Computed values

Compound, Symmetry, System, Functional, Remark, Result
CrGaLa3S7, P6_3, -, HSE06, -, calculated band gap Eg 1.71 eV
Ga4PtIrSr2, Amm2, under biaxial strain of +1.5% in the (001) plane, PET-MAD-S 1.6 (machine-learned potential), -, volume per atom 22.1 A^3/atom
SnCoSc, Pnma, -, r²SCAN, -, density of states at the Fermi level with spin-orbit coupling 0.32 per eV per atom
Y6InAgZn4, I4/mmm, -, r²SCAN, -, lowest Γ-point phonon frequency excluding acoustic modes (imaginary reported as negative) 38.76 cm^-1
MoW7Se16, P-6m2, -, GW (G0W0 from r2SCAN), -, calculated band gap Eg 1.40 eV
ZnK2Rb2Sb2, R-3m, -, r2SCAN+rVV10, -, energy above the ground-state hull 21 meV/atom; cohesion energy 2.08 eV atom⁻¹; density 3.02 g/cm³; ΔHf (incl. SOC) -0.537 eV atom⁻¹
CaMn(BO3)2, R-3, "(10-14) surface, ending in O over O and B", r2SCAN+U, -, surface formation energy 0.96 J m-2
Cs2Zn2SbP, Pmma, -, PBEsol, -, volume per atom 31.4 A^3/atom
Ga2In2As3Sb, P3m1, under biaxial strain of +1% in the (0001) plane, LDA, -, elastic strain energy 2.029 meV/atom; half-trace of the in-plane stress tensor (compression negative) 1.204 GPa
Al5Zn3Ba2, Ibam, -, r²SCAN, -, mean Bader atomic volume of barium 26.3 Å3; mean Bader atomic volume of zinc 24.0 Å3; mean Bader atomic volume of aluminum 20.3 Å3
Ni6ZnP, R-3m, -, r²SCAN, -, imaginary part of the dielectric constant due to interband transitions at 3 eV 11; imaginary part of the dielectric constant due to interband transitions at 5 eV 7.2
C14H20Cl2N2Na2O7S2, C2, -, r2SCAN+rVV10, -, energy above the ground-state hull 270 meV/atom; cohesion energy 4.42 eV atom⁻¹; density 1.72 g/cm³
Cd3MgTe4, I-42m, V_Mg center, r2SCAN+rVV10 with HSE06 band edges, further charges may be stable, transition level ε(2+/0) measured from the VBM 0.18 eV; transition level ε(2+/0) measured down from the CBM 1.83 eV; transition level ε(−/2−) measured from the VBM 0.89 eV; transition level ε(−/2−) measured down from the CBM 1.12 eV
Mn2VTi, P4/mmm, -, r²SCAN, -, imaginary part of the dielectric constant due to interband transitions at 3 eV 18; imaginary part of the dielectric constant due to interband transitions at 5 eV 11
CaIn5O8, F-43m, "Pb substituting for In (4-fold site), 1 in 20", TM, -, mean density of states in a window of roughly ±0.4 eV centred on EF 0.075 states/eV per atom
Ca3Y4S8, C2/m, -, r²SCAN, -, Ca 3d partial density of states at the Fermi level per eV per Ca atom 0.19; Y 4d partial density of states at the Fermi level per eV per Y atom 0.60; S 3p partial density of states at the Fermi level per eV per S atom 0.038
tetragonal CsAuBr3 perovskite, I4/mmm, holes, r2SCAN+SOC, "The undoped crystal's own electrons and holes change the coefficient by 10 μV/K or more up to 10¹⁹ per cm³ at 600 K and up to 10¹⁹ at 900 K, and the second set's often at heavier doping and lower temperature too. Those values hang on the gap, and on giving electrons and holes the same relaxation time. r2SCAN usually makes a gap too narrow. HSE06 gives these bands a gap of 0.72 eV", thermopower S with 1e+18 carriers/cm³ at 900 K 2 uV/K; thermopower S with 1e+19 carriers/cm³ at 900 K 133 uV/K; thermopower S with 1e+20 carriers/cm³ at 900 K 220 uV/K; thermopower S with 1e+21 carriers/cm³ at 900 K 75 uV/K
AgIrMg2, P4/mmm, -, r²SCAN, -, width of the hyperbolic region 0.00 eV; interband ε2 averaged over 800–2500 nm 20
BaMgAsF, P4/nmm, C on As's site, r2SCAN with HSE06 band edges, -, "zero-phonon line for hole capture in charge state -1 1.19 eV; Franck–Condon relaxation energy on hole trapping by the -1 charge state 0.41 eV; average phonon energy for hole capture in charge state -1 37 meV; Huang–Rhys factor S (lower bound, hole capture, q = -1) 11.0; ΔEb (classical, nonradiative hole capture, q = -1) 0.37 eV; vertical emission energy for radiative hole capture by the -1 state 0.78 eV"
zinc sulfide, P3m1, -, r²SCAN, -, lowest Γ-point phonon frequency excluding acoustic modes (imaginary reported as negative) 33.87 cm^-1
IrReY2CaH12(0001), R3m, -, r²SCAN, may be polar, surface formation energy 1.03 J m-2
amorphous Al53Y24Hf23 oxide, -, -, r2SCAN+rVV10, a learned potential made the glass, density 5.392 g/cm³; elastic modulus 131.570 GPa; average cation coordination number 5.385; average distance between bonded atoms 2.026 Å; formation energy E_f -3.507 eV atom⁻¹
Pb6SnS7, R-3, -, MACE-MPA-0 (machine-learned potential), -, formation energy from the elements -0.52 eV atom⁻¹
PbNi3CoGe, P3m1, -, MACE-MPA-0 (machine-learned potential), -, bulk elastic modulus 89 GPa
palladium diantimonide (100) [Pa-3] grown on strontium hydride (001) [Pnma], -, -, r2SCAN+rVV10, -, smallest cross-interface atomic separation 1.69 Å; interface dipole Δ 1.75 eV
TiCs3Cl7, P4/mbm, -, r2SCAN+rVV10 shifted to the HSE06 gap, -, n(0) 1.81; high-frequency relative permittivity 3.26; optical constant n at 589 nm 1.87; birefringence in the long-wavelength limit 0.001; refractive-index anisotropy at 589 nm 0.004; constringence 14
VCe3O6, R-3, -, HSE06, -, calculated Eg (direct) 1.31 eV
RhCa4Sb, C2/c, -, r²SCAN, -, net magnetic moment μ 0.04 Bohr magnetons per atom
Cs3IrO4, I4/mmm, "S substituting for O, 1 in 16", PBEsol, -, net μ_spin per cell 8 μ_B; maximum local spin moment 0.739 μ_B
PtLa2Se4, P2_1/c, -, r2SCAN+rVV10, -, volume per atom 25.1 A^3/atom
monolayer MoTe2 on Mo(111), -, -, r2SCAN+rVV10, -, unrelaxed work of separation W_sep 1.63 J m-2; interfacial separation d_int 2.13 Å; work function Φ of the contact 4.05 eV; change in vacuum level upon adsorption of the 2D material 0.187 eV
V2Te3, C2/m, "(20-1) surface, ending in Te over Te and Te", r2SCAN+rVV10, -, "surface relaxation Δz of the outer Te atoms (relative to the slab center, outward positive) 0.01 Å"